DFT results

We ran PBE+D3 on CdCl2 (R-3m) and found that its volume of the unit cell (hexagonal axes, Z = 3) is 228.4 Å³ and its volume per atom is 25.37 Å³. When BaVS3 (Cmc21) is calculated with r2SCAN+rVV10, the cell volume is 448.0 Å³ and the number of atoms in the cell is 20. We ran SevenNet-l3i5+D3(BJ) (machine-learned potential) on Cd3Zn3Mg4Se8Te2 (No. 8) and found that its unit-cell volume is 1078 Å³ and its number of formula units Z is 2. When Lu2Si2O7 (C2/m) is calculated with DFT (r2SCAN), the unit-cell volume is 277.6 Å³ and the number of formula units Z is 2. When Zr4Hf2SiBr12 (No. 2) is calculated with r2SCAN+rVV10, the unit cell volume (19 atoms) is 512.4 Å³ and the volume per atom is 26.97 Å³. When K2AlGaSe4 (C2) is calculated with AM05, the unit cell volume (16 atoms) is 495.1 Å³. When cesium yttrium thallium sulfide (CsY2TlS4) (No. 187) is calculated with rVV10+SOC, the volume of the conventional unit cell is 221.7 Å³ and the number of formula units Z is 1. When Pd6InSb (P4/mmm) is calculated with PET-OMAD-S (machine-learned potential), the unit-cell volume is 125.5 Å³ and the number of formula units Z is 1. When W6NbMnSr24N32 (No. 1) is calculated with r2SCANh, the unit-cell volume is 1186 Å³, the number of atoms in the cell is 64 and the volume per atom is 18.53 Å³. When LaHf2N3 (P-3m1) is calculated with DFT-PBEsol, the cell volume V is 78.48 Å³ and the number of atoms in the cell is 6. We ran PET-OMat-S (machine-learned potential) on niobium carbide (Nb3C) (No. 63) and found that its unit cell volume is 235.0 Å³ and its number of formula units Z is 4. When lithium scandium tantalum nitride (LiSc2TaN4) (No. 42) is calculated with DFT (r2SCAN), the unit cell volume (32 atoms) is 346.9 Å³ and the volume per atom is 10.84 Å³.